{"formula": "hafnon (HfSiO4)", "case": "titanium atom occupying a hafnium lattice site complexed with a boron atom occupying a silicon lattice site", "xc": "DFT-r2SCAN", "relative energy of the most stable configuration found at 4.65 Å separation (q = -1, closest pair set to zero) [eV]": 0.14}
{"formula": "bixbyite In2O3", "sg": "No. 206", "case": "oxygen monovacancy complexed with a gallium atom occupying an indium lattice site", "xc": "DFT-r2SCAN", "relative energy of the most stable configuration found at 3.83 Å separation (q = +2, closest pair set to zero) [eV]": 0.62, "relative energy of the most stable configuration found at 4.03 Å separation (q = +2, closest pair set to zero) [eV]": 0.57, "relative energy of the most stable configuration found at 4.28 Å separation (q = +2, closest pair set to zero) [eV]": 0.58, "relative energy of the most stable configuration found at 4.3 Å separation (q = +2, closest pair set to zero) [eV]": 0.55, "relative energy of the most stable configuration found at 4.31 Å separation (q = +2, closest pair set to zero) [eV]": 0.61, "relative energy of the most stable configuration found at 4.34 Å separation (q = +2, closest pair set to zero) [eV]": 0.56}
{"formula": "baddeleyite-type HfO2", "case": "scandium atom occupying a hafnium lattice site complexed with a lutetium atom occupying a hafnium lattice site", "xc": "DFT-r2SCAN", "relative energy of the most stable configuration found at 4.54 Å separation (q = -2, closest pair set to zero) [eV]": -0.04}
{"formula": "InGaZnO4", "sg": "No. 10", "case": "tin atom occupying a gallium lattice site complexed with a fluorine atom occupying an oxygen lattice site, ordered alloy phase", "xc": "DFT-r2SCAN", "relative energy of the most stable configuration found at 3.79 Å separation (q = +2, closest pair set to zero) [eV]": -0.41, "relative energy of the most stable configuration found at 3.92 Å separation (q = +2, closest pair set to zero) [eV]": -0.43, "relative energy of the most stable configuration found at 3.94 Å separation (q = +2, closest pair set to zero) [eV]": -0.45}
{"formula": "zinc-blende InP", "sg": "F-43m", "case": "C on P's site next to C on P's site", "xc": "DFT-r2SCAN", "relative energy of the most stable configuration found at 5.91 Å separation (q = -2, closest pair set to zero) [eV]": -0.14}
{"formula": "zinc-blende ZnSe", "sg": "No. 216", "case": "lithium atom occupying a zinc lattice site complexed with an indium atom occupying a zinc lattice site", "xc": "DFT-r2SCAN", "relative energy of the most stable configuration found at 5.67 Å separation (q = 0, closest pair set to zero) [eV]": 0.10}